First-principles data

Ga2PdZr [#62] by r²SCAN => cell volume (16 atoms) 266.7 Å³
GdNi [Cmcm] by PET-OMat (a learned potential that was trained on PBE), at its own relaxed structure and not DFT's => cell volume 164.9 Å³, number of formula units Z 4